Calculated properties

According to r2SCAN, Co₂Pt(1 1 0) (I4/mmm) (film thickness 7.4 Å) has an E_vac − E_F of 4.85 eV.
At the r2SCAN level, PBr₇ (Pnma) shows a non-SOC r2SCAN band gap of 1.73 eV.
At the r2SCAN+rVV10 shifted to the HSE06 gap level, TlBrF2 (C2/m) shows a refractive index at 40° from [001] at a wavelength of 589 nm of 1.76, a refractive index n_b at 589 nm of 2.03 and a refractive index for 589 nm light polarised at an angle of 46° to the a-axis of 2.26.
According to RPBE against the same mixture relaxed again, PtTl₂ (I4/mcm) (compare: mixture) has a RPBE energy relative to the mixture of competing phases of 16 meV/atom.
At the r2SCAN+rVV10 with dielectric-dependent hybrid r2SCAN band edges level, InGaSb₂ (001) [zincblende (100)] on a HgCdTe₂ (001) [zincblende (100)] substrate, fit 2 (remark: not checked against measurements) shows a valence band discontinuity ΔE_v (positive if higher in InGaSb₂) of 0.38 eV and a conduction band discontinuity ΔE_c (positive if higher in InGaSb₂) of -0.06 eV.
According to r2SCAN, La₂YNi₄Ga₂ (C2/m) has a Fermi-level DOS projected onto La 5d orbitals (per eV per La atom) of 0.66, a Fermi-level DOS projected onto La 4f orbitals (per eV per La atom) of 0.072, a Fermi-level DOS projected onto Y 4d orbitals (per eV per Y atom) of 0.55, a Fermi-level DOS projected onto Ni 3d orbitals (per eV per Ni atom) of 0.47, a Fermi-level DOS projected onto Ga 4s orbitals (per eV per Ga atom) of 0.030 and a Fermi-level DOS projected onto Ga 4p orbitals (per eV per Ga atom) of 0.47.
According to r2SCAN, FeRhIrZn (F4̄3m) has an average volume per atom of 13.3 Å^3/atom.
At the r2SCAN+rVV10 level, CaCuMnTe3 (P21/m) shows a magnitude of e²qQ/h at the Cu site of 8.63 MHz, a position of the highest-frequency peak in the copper NQR spectrum of 4.51 MHz, a V_zz(Mn) of 1.00 ×10²¹ V/m², a (V_xx − V_yy)/V_zz at the Mn site of 0.13, a magnitude of e²qQ/h at the Mn site of 7.99 MHz and a position of the highest-frequency peak in the manganese NQR spectrum of 2.39 MHz.
According to HSE06, a Cd vacancy in CaCdSn₂Se₄ (P2/m) (remark: further charges may be stable) has an acceptor ionization energy (0/−) of 0.00 eV, a (0/−) charge transition level below the CBM of 0.27 eV, a (−/2−) charge transition level above the VBM of 0.00 eV and a (−/2−) charge transition level below the CBM of 0.27 eV.
At the r2SCAN level, Sc₆GeS₅ (C2/m) shows an ε″ (interband, 3 eV) of 6.6 and an ε″ (interband, 5 eV) of 5.4.
At the r2SCAN+U+rVV10 level, Tl₄CrI₆ (P4/mnc) shows a Tl 6s electron count per atom (filled states) of 1.9, an occupied Tl 6s band centre relative to the VBM of -4.69 eV, a Tl 6p electron count per atom (filled states) of 1.0, a Cr 3d electron count per atom (filled states) of 4.7, an occupied Cr 3d band centre relative to the VBM of -1.91 eV and an I 5p electron count per atom (filled states) of 5.3.
According to r2SCAN, Au3GeP7 (P21/m) has an elastic stiffness constant C46 of -10.7 GPa.